Computed values

Crystal & Space group & System & Theory & Remark & Result \\
\hline
Ag₂HgGeSe₂S₂ & C2 & - & r2SCAN's bands fitted to HSE06's (with spin-orbit coupling) & - & E_CBM − E_VBM of the bands used (HSE06+SOC) 0.89 eV \\
Be2Si2As3P & C2 & (110) surface, ending in half a plane of As over Be, As and Si, from the bulk band edges & r²SCAN & - & surface electron affinity (EA) 3.6 eV \\
NiMnTeS & R3m & at T = 300 K & r2SCAN+rVV10 & - & phonon frequency at which cumulative κ_lat reaches 50% of the total 35 cm-1; phonon frequency at which cumulative κ_lat reaches 90% of the total 84 cm-1 \\
Y₂CuGa₂Ge & P6̄m2 & - & r²SCAN & - & color coordinate L* 72; a* 3; CIELAB yellow-blue coordinate b* 7; metric chroma C*_ab 7 \\
ZnHfN₂ & I4₁/amd & (101)-oriented surface, ZnN-terminated, with HfN beneath, from the bulk band edges & HSE06 & - & surface ionization potential 5.1 eV \\
YZnF₅ & C2/c & - & r²SCAN & - & averaged Y self-IFC 272 N/m; averaged Zn self-IFC 191 N/m; averaged F self-IFC 107 N/m \\
γ-ammonium bromide & - & - & r2SCAN+rVV10 & - & d_NN(N–H) 1.03 angstrom; d_NN(H–Br) 2.39 angstrom \\
LiBa₂TcH₆ & P3̄m1 & - & r2SCAN + spin-orbit coupling & - & energy separation of the spin-split valence bands 0.00 meV; valence-band linear Rashba/Dresselhaus spin-splitting coefficient 0.00 eV Å; conduction band spin-splitting energy 0.00 meV; conduction-band spin-splitting coefficient α 0.00 eV Å \\
magnesium germanium arsenide & I4̄2d & light: sun, lifetime: 1, gap: HSE06, bands: semilocal & AMSET (on r2SCAN's bands) & - & μ_n in the cell 2137.6 cm²/Vs; hole mobility (μ_h) of the cell's absorber 363.0 cm²/Vs \\
magnesium oxide & R3̄m & - & r2SCAN shifted to the HSE06 gap & - & photon energy hν at the 1 per micron onset of direct absorption 5.88 eV; theoretical absorption onset energy minus bandgap 0.05 eV; photon energy hν at the 10 per micron onset of direct absorption 6.71 eV; absorption coefficient at 589 nm from direct transitions 0.00 per μm; η_max of an ideal 0.5 μm thick solar cell (direct transitions only) 0.0 % \\
C₈H₁₂CdCl₂N₆O₆ & P1̄ & - & r2SCAN+rVV10 & - & convex hull distance ΔE_hull 246 meV/atom; E_coh 4.47 eV/atom; density 2.15 g/cc \\
BaCa₃(CO₃)₄ & R32 & - & GW (G₀W₀@r2SCAN) & - & theoretical direct band gap 8.16 eV; quasi-particle pole strength at the valence band top 0.80; quasiparticle residue at the bottom of the conduction band 0.87; theoretical SOC-corrected band gap 8.16 eV; theoretical minimum direct band gap with spin-orbit coupling 8.16 eV \\
LiC₂O₂ & C2/m & - & r²SCAN & - & b-axis hole mass m_h,b 1.0 m_e; m_h at 17° to the (100) plane normal 1.5 m_e; effective mass of holes at 17° to the c-axis 9.5 m_e \\
CdGa₄Sb₄Se & R3m & gallium antisite on the cadmium site, growth conditions giving the lowest defect formation energy & r2SCAN+rVV10 with HSE06 band edges & - & formation energy at the VBM for charge state +1 0.23 eV; formation energy at the VBM for charge state 0 1.02 eV; formation energy at the VBM for charge state -1 1.87 eV \\
Ce₂NI₃ & C2/m & - & r2SCAN+rVV10 & - & in-plane m_e* 2.8 m_e; m*_DOS (electrons) 2.9 m_e; electron effective density of states (Nc) at 300 K 1.2e+20 per cm³; energy offset of the next same-spin conduction band 0.37 eV; m_h 18 m_e; intralayer hole effective mass 12 m_e \\
Y₄NiGe₈ & Pmm2 & - & r²SCAN & - & Fermi-level DOS projected onto Y 4d orbitals (per eV per Y atom) 0.36; Fermi-level DOS projected onto Ni 3d orbitals (per eV per Ni atom) 0.35; Fermi-level DOS projected onto Ge 4s orbitals (per eV per Ge atom) 0.024; Fermi-level DOS projected onto Ge 4p orbitals (per eV per Ge atom) 0.23 \\
Cu₅Al & Cmmm & - & EAM (force field) & - & average volume per atom 13 Å^3/atom \\
V₆IrSn & Pm3̄ & - & r²SCAN & - & Fermi-level DOS including spin-orbit effects 0.92 per eV per atom \\
MgCu2ZrTe4 & I-42m & - & PBEsol & - & frequency of the lowest Γ-point optical mode (negative values denote imaginary frequencies) 38.54 cm-1 \\
β-silicon nitride & - & oxygen–hydrogen defect pair (O(N)–Hᵢ) & PBE0 & the host may rearrange around O_N(-1) & association energy (isolated defects minus complex) for O(N) (q = -1) + Hᵢ (q = -1) → (O(N)-Hᵢ) (q = -2) -0.09 eV \\
K5NaH6 & C2/m & - & r²SCAN & - & per-atom electron population of the occupied K(3p) states 6.0; barycentre of the filled part of the K 3p band referenced to the valence band edge E_v -12.88 eV; per-atom electron population of the occupied H(1s) states 1.6; barycentre of the filled part of the H 1s band referenced to the valence band edge E_v -0.41 eV \\
Pu₂NI₃ & C2/m & - & r2SCAN+rVV10 & - & magnetization M 1.7 μB/atom \\
silver tellurite & P2₁/c & (011)-oriented surface, O-terminated, with Te beneath & r²SCAN & - & filled surface-state level above E_v 0.13 eV; direction-averaged surface stress (tensile positive) 0.7 N/m \\
MoO3-II & P21/m & O 1s core level & HSE06 & - & BE relative to the VBM 526.92 eV \\
gallium antimonide & - & manganese hopping between interstitial positions, zinc-blende, charge state +1, unpaired electrons: 4 & HSE06 & - & barrier to long-range migration in 3D 0.25 eV \\
InAl₂BN₄ & P4̄2m & - & PBEsol & - & frequency of the lowest Γ-point optical mode (negative values denote imaginary frequencies) 206.2 cm-1; directionally averaged lattice thermal conductivity κ_L at 300 K 49.64 W/mK; κ_lat ⊥ c at 300 K 51.91 W/mK; κ_L along the c axis at 300 K 45.08 W/mK; direction-averaged lattice contribution to the thermal conductivity at 300 K with every element isotopically pure 50.08 W/mK \\
AgCuZnSnTe4 & I-4 & Cr on Sn's site, in the growth that favours it most & r2SCAN+rVV10 with HSE06 band edges & - & formation energy at the VBM for charge state 0 1.22 eV; formation energy at the VBM for charge state -1 1.64 eV; formation energy at the VBM for charge state -2 2.52 eV \\
Rb₃Y₂(AsO₄)₃ & C2/c & - & an optimally tuned hybrid (PBE-based) & - & tuned percentage of short-range HF exchange 31.0 %; WF spread Ω for the orbital used to tune the hybrid 1.76 Å² \\
Sc₃RhS₆ & R3̄ & - & r²SCAN & - & shear elastic modulus 47.9 GPa; Young's modulus (Y) 119 GPa; ν 0.24; density 3.61 g/cc; incompressibility K 76.2 GPa; universal anisotropy index A^U 0.15 \\
Li₂Mg₂(SO₄)₃ & Pbcn & aluminum on the magnesium site, growth conditions giving the lowest defect formation energy & r2SCAN with HSE06 band edges & - & formation energy at the VBM for charge state +1 -2.20 eV; formation energy at the VBM for charge state 0 3.81 eV; formation energy at the VBM for charge state -1 7.83 eV \\
BaCrCuAs₂ & I4̄m2 & - & HSE06 & - & theoretical energy gap for one spin direction 1.31 eV \\
Mo2RhPt & P4/mmm & - & r2SCAN+rVV10+SOC & - & electronic density of states near the Fermi level (within about 0.4 eV) 0.674 states/eV per atom \\